Calculations on CaFe2Co2 (space group No. 139) with DFT (r2SCAN) yield a largest atomic moment of 2.91 μB, a magnetisation of 1.29 T, a size of the spin polarisation at Fermi level of 26 % and a lead of parallel spins over the best other order of 24.4 meV per magnetic atom.
With DFT (r2SCAN), we obtain for Mn3Pd7 (space group No. 12) a largest atomic moment of 4.19 μB, a magnetisation of 0.00 T, a size of the spin polarisation at Fermi level of 0.00 % and a lead of parallel spins over the best other order of -46 meV per magnetic atom.